Formula; Symmetry; System; Theory; Theoretical energy gap [eV]; measured
LaPdSbO₆; #149; -; HSE06; 3.55; -
B20 osmium monosilicide; -; -; HSE06; 1.17; band gap = 0.34 eV (direct)
delafossite copper aluminum oxide; #166; +1% biaxial strain in the (10-10) plane; HSE06; 3.36; -
MgAl₂O₄ (magnesium aluminate); #160; -1.2% uniaxial strain along [11-20]; HSEsol; 6.73; -
KAgPtF₆; #149; on the lattice of RbAgPtF6; HSE06; 4.20; -
defect chalcopyrite zinc thiogallate; -; -; HSE06; 3.55; -
Y2CH2; P-3m1; -; optB86b-vdW; 0.00; -
LaZn₃As₃; #194; -; HSE06; 0.56; -